Computed values

- Sc2InGaN4 (scandium indium gallium nitride) in Amm2, no. 38: PET-OMat-S (machine-learned potential) unit cell volume 228.9 Å³, number of formula units Z 2, volume per atom 14.30 Å³
- TiTaNi2Si2 (titanium tantalum nickel silicide) in Amm2, no. 38: r2SCAN volume of the unit cell (12 atoms) 162.6 Å³, volume per atom 13.55 Å³
- Ni-Fe compound NiFe in P4/mmm, no. 123: MACE-MPA-0 (machine-learned potential) cell volume V 69.00 Å³, number of atoms in the cell 6
- RbLi3I4 (rubidium lithium iodide) in Pm-3m, no. 221: PET-OMAD-S (machine-learned potential) cell volume V 271.8 Å³, number of formula units Z 1, volume per atom 33.98 Å³
- ZrRhPtAu in Pmmm: r2SCAN volume of the unit cell (Z = 1) 65.50 Å³, volume per atom 16.38 Å³
- PdIn2F5 (palladium indium fluoride) in P4/mmm, no. 123: SevenNet-l3i5 (machine-learned potential) cell volume V (Z = 1) 149.6 Å³
- safflorite (cobalt diarsenide) in Pnnm, no. 58: LDA unit cell volume (6 atoms) 89.79 Å³
- MoTcBr7 (molybdenum technetium bromide) in P1, no. 1: r2SCAN+rVV10 conventional cell volume 558.2 Å³, number of formula units Z 2
- In2PAs in Pmn21, no. 31: PET-OMAD-S (machine-learned potential) volume of the conventional unit cell 214.2 Å³, number of atoms in the cell 8, volume per atom 26.78 Å³
- ZrO2 in Pbcn: rigid-ion Morse (force field) cell volume (Z = 4) 151.6 Å³
- Ru-Co-Ni compound Ru3Co5Ni2 in Cm, no. 8: MACE-MPA-0 (machine-learned potential) cell volume V (20 atoms) 237.7 Å³
- HfCs4SeS3 in P-43n, no. 218: r2SCAN+rVV10 unit cell volume (72 atoms) 2802 Å³
- Ca6Si2NF in Fm-3m, no. 225: WC volume of the conventional unit cell (40 atoms) 847.0 Å³
- BaCaSnO4 in Cmcm: rigid-ion Morse (force field) conventional cell volume 422.8 Å³, number of atoms in the cell 28
- Cs2CdCl4 in C2/m: PBE unit-cell volume (28 atoms) 1125 Å³
- Sr7CaP4 (strontium calcium phosphide) in R3m, no. 160: HSE06 cell volume V (hexagonal axes, 36 atoms) 1508 Å³
- ZrSi2N4 in I-42d: SevenNet-0 (machine-learned potential) cell volume 302.8 Å³, number of atoms in the cell 28, volume per atom 10.81 Å³
- TiAu4Zn3 in Cmmm: MACE-MPA-0 (machine-learned potential) conventional cell volume 263.3 Å³, number of formula units Z 2
- KCsAl2Si2 (potassium cesium aluminum silicide) in P4mm, no. 99: r2SCAN conventional cell volume 170.0 Å³, number of formula units Z 1
- Na2NpBr6 in P42/mnm: r2SCAN+rVV10 unit cell volume (Z = 2) 585.5 Å³
- Sr2AgHgBi2 in P3m1: r2SCAN cell volume (Z = 2) 380.9 Å³
- Nb2S (niobium sulfide) in P4/nmm, no. 129: r2SCAN+rVV10 volume of the conventional unit cell (6 atoms) 103.0 Å³
- KLiO (potassium lithium oxide) in Cmce, no. 64: r2SCAN conventional cell volume 348.7 Å³, number of formula units Z 8
- CaAl2Te4 in P4/nbm: PBEsol conventional cell volume 422.9 Å³, number of atoms in the cell 14
- Hf2Sn2O (hafnium tin oxide) in P4/mmm, no. 123: MACE-MPA-0 (machine-learned potential) unit-cell volume (Z = 1) 100.9 Å³, volume per atom 20.19 Å³
- alpha-germanium monosulfide: vdW-DF2 cell volume (8 atoms) 203.8 Å³
- K3Ag3Sb2 (potassium silver antimonide) in R-3m, no. 166: r2SCAN+rVV10 volume of the unit cell (hexagonal axes) 722.6 Å³, number of formula units Z 3, volume per atom 30.11 Å³
- Si2GeO6 in C222, no. 21: WC unit cell volume 263.9 Å³, number of atoms in the cell 18
- HgBr3 (mercury bromide) in C2, no. 5: PET-OMat-S (machine-learned potential) unit-cell volume (Z = 4) 704.8 Å³
- CdZnS2 (cadmium zinc sulfide) in Pmn21, no. 31: r2SCAN unit cell volume (8 atoms) 178.1 Å³, volume per atom 22.27 Å³
- LaPtAs2 in Pnma: r2SCAN unit cell volume (16 atoms) 357.4 Å³
- Al3GaSb3As in Pmm2, no. 25: PBEsol cell volume V (8 atoms) 219.3 Å³, volume per atom 27.41 Å³